First-principles data

We ran r²SCAN with hybrid band edges on a-In₀.₅Mg₀.₅O₀.₇₆N₀.₃₃ on top of GaN (remark: a learned potential made the glass) and found that its hole barrier is 0.397 eV.
When ordered Cd₀.₁₂₅Zn₀.₈₇₅Se₀.₂₅Te₀.₇₅ (Pmm2) is calculated with MACE-MPA-0 (machine-learned potential), the volume is 29 Å³/atom.
When FeRuPt14 (Amm2) is calculated with r2SCAN meta-GGA, the electrons per atom (filled shells, Fe 3d) is 6.4, the band centre from the Fermi level (filled shells, Fe 3d) is -3.97 eV, the electrons per atom (filled shells, Ru 4d) is 7.2, the band centre from the Fermi level (filled shells, Ru 4d) is -2.90 eV, the electrons per atom (filled shells, Pt 5d) is 8.9 and the band centre from the Fermi level (filled shells, Pt 5d) is -3.49 eV.
We ran r²SCAN with spin–orbit coupling on Fe₇Ni (Im-3m) and found that its orbital moments (spins along a, Ni) is 0.063 μB.
We ran r²SCAN shifted to the HSE06 gap with spin–orbit coupling on LaMg₃Bi₃ (P6₃/m) and found that its refractive index at long wavelengths is 3.64, its electronic permittivity is 13.2, its refractive index at 589 nm is 3.24, its birefringence at long wavelengths is 0.361, its birefringence at 589 nm is 0.246 and its onset of direct absorption at 1 per μm is 0.69 eV.
When CaAg₂In (Fm-3m) (under an applied pressure of 4.5 GPa) is calculated with DFT (PBEsol), the density of states within about 0.2 eV of the Fermi level is 0.419 states/eV per atom and the mean Fermi velocity is 8.010 10⁵ m/s.
When Pm₃AuO₆ (P-1) is calculated with r2SCAN meta-GGA, the formation energy is -2.9 eV/atom.
When Ba₃InTc₂O₉ (P6₃/mmc) is calculated with r2SCAN meta-GGA, the states at the Fermi level is 0.41 per eV per atom.
We ran r2SCAN meta-GGA on Rb₂KHgF₆ (P-1) and found that its electrons per atom (filled shells, Rb 4p) is 6.0, its band centre from the valence band top (filled shells, Rb 4p) is -8.19 eV, its electrons per atom (filled shells, K 3p) is 6.0, its band centre from the valence band top (filled shells, K 3p) is -10.45 eV, its electrons per atom (filled shells, Hg 5d) is 9.5 and its band centre from the valence band top (filled shells, Hg 5d) is -5.18 eV.
We ran r²SCAN with HSE06 band edges on a Sn-site vacancy in Ti₂SnO₆ (P-31m) (Δμ at the growth limit of lowest defect ΔH_f) and found that its formation energy with Fermi level at valence band top (charge +1) is 5.28 eV, its formation energy with Fermi level at valence band top (charge 0) is 6.33 eV, its formation energy with Fermi level at valence band top (charge -1) is 8.52 eV and its formation energy with Fermi level at valence band top (charge -4) is 11.44 eV.
We ran r²SCAN+U on NaCeCu₂Cl₈ (P-1) and found that its effective density of valence states at 300 K is 3e+20 per cm³, its distance to the next valence band of its spin is 0.18 eV and its distance to the valence top of the other spin is 0.50 eV.
When Nb₃Ir in contact with β-Ga₂O₃(001) is calculated with r²SCAN with HSE06 band edges (remark: this method failed its lab check), the electron barrier is 0.06 eV and the hole barrier is 4.13 eV.
We ran HSE06+D3 on CrS (C2/c) (remark: D3 may have made this false) and found that its formation energy is -1.2 eV/atom. In experiments on it, the formation enthalpy is -155.6 kJ/mol (monoclinic, 298 K).
We ran r²SCAN with HSE06 band edges on a Be-site vacancy in Zn₃BeSe₄ (P-43m) (Δμ at the growth limit of lowest defect ΔH_f) and found that its formation energy with Fermi level in mid gap is 0.44 eV.
When La₂NbPt₃Si₄ (P-4m2) is calculated with r2SCAN meta-GGA, the mean Bader basin volume (La) is 20.4 Å³, the mean Bader basin volume (Nb) is 16.2 Å³, the mean Bader basin volume (Pt) is 24.3 Å³ and the mean Bader basin volume (Si) is 14.5 Å³.
When BaAg₂RuCl₈ (P-1) is calculated with r²SCAN+rVV10, the magnetic moment is 0.0 μB/atom.
When Ca₂Pd₄ZnSi₃ (P-4m2) is calculated with r2SCAN meta-GGA, the plasma frequency is 4.95 eV, the rms Fermi velocity is 6.04 ×10⁵ m/s, the resistivity times mean free path is 12.6 ×10⁻¹⁶ Ω m², the lowest plasma frequency is 4.05 eV, the highest plasma frequency is 5.35 eV and the resistivity times mean free path along best axis is 10.4 ×10⁻¹⁶ Ω m².
When IrTeSe2 (P1) is calculated with r2SCAN meta-GGA, the states at the Fermi level per eV per atom of its element (Ir 5d) is 0.023, the states at the Fermi level per eV per atom of its element (Te 5s) is 0.001, the states at the Fermi level per eV per atom of its element (Te 5p) is 0.030 and the states at the Fermi level per eV per atom of its element (Se 4p) is 0.030.
We ran r2SCAN meta-GGA on La₂Fe₂Ga (Immm) and found that its largest spin moment within a sphere is 2.76 μB.
We ran r2SCAN meta-GGA on an isolated Pt solute atom in orthorhombic NiGe (Pnma) (remark: it replaces Ni) and found that its heat of solution at saturation is 0.12 eV and its change of volume is 6.5 Å³ per solute atom.
When a substitutional Co impurity at the Ta site in monoclinic LaTaO₄ (P2₁/c) (Δμ at the growth limit of lowest defect ΔH_f) is calculated with r²SCAN with HSE06 band edges, the formation energy with Fermi level in mid gap is 1.18 eV.
When Ag₂MoI₄O₁₄ (C2/c) is calculated with revPBE, the computed band gap is 2.1 eV.
We ran optB86b-vdW on paraelectric SbSI and found that its elastic constant C11 is 33.2 GPa.
We ran r2SCAN meta-GGA on Mg₃RhIr₂In₃ (P-62m) and found that its electrons per atom (filled shells, Rh 4d) is 8.6, its band centre from the Fermi level (filled shells, Rh 4d) is -2.37 eV, its electrons per atom (filled shells, Ir 5d) is 8.4, its band centre from the Fermi level (filled shells, Ir 5d) is -2.15 eV, its electrons per atom (filled shells, In 5s) is 1.3 and its band centre from the Fermi level (filled shells, In 5s) is -6.16 eV.
When n-type carriers in ordered GeTe₀.₅Se₀.₅ (R-3m) is calculated with r²SCAN with spin–orbit coupling (remark: The undoped crystal's own electrons and holes change the coefficient by 10 μV/K or more up to 10¹⁸ per cm³ at 300 K, up to 10¹⁹ at 600 K and up to 10²⁰ at 900 K, and the second set's often at heavier doping and lower temperature too. Those values, of which some even have their sign reversed, hang on the gap, and on giving electrons and holes the same relaxation time. r2SCAN usually makes a gap too narrow. HSE06 gives these bands a gap of 0.44 eV), the Seebeck coefficient at 600 K (doping 1e+18 per cm³) is 21 μV/K, the Seebeck coefficient at 600 K (doping 1e+19 per cm³) is -347 μV/K, the Seebeck coefficient at 600 K (doping 1e+20 per cm³) is -279 μV/K and the Seebeck coefficient at 600 K (doping 1e+21 per cm³) is -158 μV/K.
We ran HSE06 hybrid DFT on Ruᵢ diffusion in zinc-blende AlAs (q=0, unpaired electrons: 2) and found that its migration barrier (in all three dimensions) is 1.46 eV.
We ran r2SCAN meta-GGA on SrHfV2O8 (C2/m) and found that its distance to the next valence band is 0.06 eV.
We ran HSE06 hybrid DFT on ScAu₅ (P-62m) (remark: doubtful: the average over energy may be far from the value at the Fermi level itself, and can even change the other way) and found that its density of states within about 0.2 eV of the Fermi level is 0.414 states/eV per atom.
When Pm-3m Ni3Si(100) on Pnma Ca2Sn(100) is calculated with r²SCAN+rVV10 (remark: this method failed a lab check: work of separation), the work of separation is 2.27 J/m².
We ran r2SCAN meta-GGA on KTlUO₄ (I4mm) and found that its distance to the next valence band is 0.44 eV.
When LaAg8Al4 (I4/mmm) is calculated with r2SCAN meta-GGA, the colour CIELAB (L*) is 83, the colour CIELAB (a*) is 0.00, the colour CIELAB (b*) is 5 and the colour CIELAB (C*) is 5.
When La2MnIr3Si4 (P-4m2) is calculated with r2SCAN meta-GGA, the states at Fermi level with spin-orbit coupling is 0.54 per eV per atom and the cohesive energy with spin-orbit coupling is 5.83 eV/atom.